Within PBE0, Vac_O-F_O in quartz-type germanium dioxide is found to have a (+/-) thermodynamic transition level above the valence band edge of 4.53 eV. Within DFT (r2SCAN), Ga2In5Sc4 in P2/m (remark: metallic, and in good metals electrons carry most of the heat) is found to have a B/G of 1.96, a compressional wave velocity of 4.42 km/s, a transverse acoustic velocity of 2.43 km/s, a Debye-averaged speed of sound of 2.71 km/s, a θD of 291 K and a minimum phonon thermal conductivity of 0.67 W/(m·K). Within DFT (r2SCAN), B3O9RbSr4 in Ama2 is found to have a Rb root mean square displacement (1D RMSD) at 0 K of 0.048 angstrom, a Sr root mean square displacement (1D RMSD) at 0 K of 0.039 angstrom, a B root mean square displacement (1D RMSD) at 0 K of 0.053 angstrom and an O root mean square displacement (1D RMSD) at 0 K of 0.061 angstrom. Within r²SCAN+rVV10 shifted to the HSE06 gap, Br6LiNp in R-3 is found to have a refractive index n (λ → ∞) of 2.18, an optical dielectric constant of 4.74, a refractive index at 589 nm of 2.53, a birefringence Δn at long wavelengths of 0.023, a birefringence (λ = 589 nm) of 0.111 and a direct-transition absorption onset at α = 1 × 10⁴ cm⁻¹ of 2.01 eV. HgIn2Se4 in I-4 was studied in r²SCAN+rVV10 shifted to the HSE06 gap, where its computed blueshift of the absorption onset from the bandgap equals 0.04 eV, its direct-transition absorption onset at α = 10 × 10⁴ cm⁻¹ equals 2.73 eV, its linear absorption coefficient (direct transitions, 589 nm) equals 5.8 per μm and its ideal solar cell efficiency η (thickness L = 0.5 μm, direct absorption) equals 30.5 %. Within r²SCAN+rVV10, amorphous 74.2SnO2–17In2O3–8.8Ga2O3 (mol%) (remark: a learned potential made the glass) is found to have a ρ of 6.58 g/cm3. Within r²SCAN with spin–orbit coupling, PdPS (palladium phosphide sulfide) in Pbcn (remark: The undoped crystal's own electrons and holes change the coefficient by 10 μV/K or more up to 10¹⁹ per cm³ at 900 K, and the second set's often at heavier doping and lower temperature too. Those values, of which some even have their sign reversed, hang on the gap, and on giving electrons and holes the same relaxation time. r2SCAN usually makes a gap too narrow. HSE06 gives these bands a gap of 1.80 eV) is found to have an intrinsic electrical conductivity divided by the relaxation time at 600 K of 0.0011 ×10¹⁸ per Ω m s and an intrinsic electrical conductivity divided by the relaxation time at 900 K of 0.045 ×10¹⁸ per Ω m s. Within r²SCAN+U, Bi2Mg8O11 in P21 is found to have a magnetic moment per atom of 0.0 μ_B/atom. Co4Ge2Y in P4_2/mnm was studied in r²SCAN with spin–orbit coupling, where its orbital moment μL of Co for spins parallel to the c axis equals 0.086 μ_B and its local orbital moment on Co for spin quantisation along the a axis equals 0.066 μ_B. Interstitial Cr in C in Fd-3m was studied in r²SCAN with HSE06 band edges, where its photoluminescence linewidth at 300 K for recombination of a valence-band hole with the defect in charge state -1 equals 0.30 eV. Within DFT (r2SCAN), a film of ZrNi on InAlAs2 (001) is found to have an energy per unit interface area of -0.02 J m-2. As2PdTi6 in P-62m was studied in DFT (r2SCAN), where its second-order elastic constant C11 equals 250 GPa, its second-order elastic constant C12 equals 106 GPa, its second-order elastic constant C13 equals 104 GPa, its second-order elastic constant C33 equals 196 GPa and its second-order elastic constant C44 equals 89.5 GPa. Within DFT (r2SCAN), ZnAl2S4 in P-42m is found to have a second-order elastic constant C11 of 89.0 GPa, a second-order elastic constant C12 of 54.4 GPa, a second-order elastic constant C13 of 41.2 GPa, a second-order elastic constant C33 of 83.7 GPa, a second-order elastic constant C44 of 44.3 GPa and a second-order elastic constant C66 of 58.4 GPa. Within r²SCAN+D3(BJ), S3TeVZr in P3m1 is found to have an E_form of -1.3 eV atom⁻¹. Within r²SCAN+U, Zn2CoTeO6 in C2/c (at 300 K) is found to have a phonon frequency at 50% of cumulative κ_lat (grain size 100 nm) of 70 cm⁻¹ and a phonon frequency at 90% of cumulative κ_lat (grain size 100 nm) of 170 cm⁻¹. CaVO2 in Fd-3m was studied in hybrid DFT (HSE06), where its computed band-gap energy equals 2.7 eV. Within hybrid DFT (HSE06), BiNaO2 in C2/c is found to have a magnetic moment per atom of 0.0 μ_B/atom. C3Sc2Ta in C2/m was studied in DFT (r2SCAN), where its Fermi-level density of states equals 0.40 per eV per atom. Within DFT (r2SCAN), FeLaSi3 in I4mm is found to have an E_form of -0.5 eV atom⁻¹. amorphous 92.5SiO2–7.5Ta2O5 (mol%) was studied in hybrid DFT (HSE06) (remark: a learned potential made the glass), where its computed band gap (tail states included) equals 5.754 eV. Within HSE06 with spin–orbit coupling, holes in In3AsS3 in Cm is found to have a S at carrier concentration 1e+18 cm⁻³ and T = 300 K of 572 μV/K, a S at carrier concentration 1e+19 cm⁻³ and T = 300 K of 375 μV/K, a S at carrier concentration 1e+20 cm⁻³ and T = 300 K of 184 μV/K and a S at carrier concentration 1e+21 cm⁻³ and T = 300 K of 30 μV/K. Within r²SCAN with spin–orbit coupling, MoGe2 in Pnma (remark: The undoped crystal's own electrons and holes change the coefficient by 10 μV/K or more up to 10²¹ per cm³ at 300 K, up to 10²¹ at 600 K and up to 10²¹ at 900 K, and the second set's often at heavier doping and lower temperature too. Those values, of which some even have their sign reversed, hang on the overlap, and on giving electrons and holes the same relaxation time) is found to have an intrinsic electrical conductivity divided by the relaxation time at 300 K of 32 ×10¹⁸ per Ω m s, an intrinsic electrical conductivity divided by the relaxation time at 600 K of 35 ×10¹⁸ per Ω m s and an intrinsic electrical conductivity divided by the relaxation time at 900 K of 39 ×10¹⁸ per Ω m s. C17H17FO2 in P-1 was studied in r²SCAN+rVV10, where its effective mass of electrons along the crystallographic b axis equals 1.9 m0. B4Mn3MoV2 in Amm2 was studied in r²SCAN with spin–orbit coupling, where its spin magnetization equals 0.72 T. Within DFT (r2SCAN), Ca2Rh2Tl3 in C2/m is found to have an Im ε_inter at ħω = 3 eV of 12 and an Im ε_inter at ħω = 5 eV of 5.8. Within DFT (r2SCAN), Cu12Fe17O40Ru in C2/m is found to have a largest local moment of 3.77 μ_B, a spontaneous magnetization of 0.00 T and a magnetic energy difference ΔE = E_other − EFM (lowest-energy other order) of -250 meV per magnetic atom. CsSSbTe in R3m was studied in hybrid DFT (HSE06), where its E_form equals -0.6 eV atom⁻¹. Within r²SCAN+rVV10 and r²SCAN, S3SnZr in Pnma is found to have a mean longitudinal optical phonon energy of 30 meV. ZrHf2C2 in Immm was studied in DFT (r2SCAN), where its dimensionless electron–phonon coupling λel-ph equals 0.380 and its average distance an electron travels between collisions at 300 K equals 6.440 nm. Au7Fe in Fm-3m was studied in hybrid DFT (HSE06) (remark: not the ground state), where its lowest ω_opt(Γ) (< 0 if imaginary) equals 45.16 cm⁻¹. GeInSe in R-3m was studied in HSE06 with spin–orbit coupling, where its undoped thermopower at 600 K with ∇T along a equals -570 μV/K, its undoped thermopower at 900 K with ∇T along a equals -395 μV/K and its intrinsic Seebeck coefficient along the c axis at 900 K equals 34 μV/K. Within Boltzmann equation in PET-MAD, on a structure that the potential relaxed and DFT didn't, Ag2GeHgSe4 in I-4 (temperature: 300) is found to have an average phonon linewidth-to-frequency ratio at 300 K from the Boltzmann transport equation with a machine-learned interatomic potential of 14.40 %.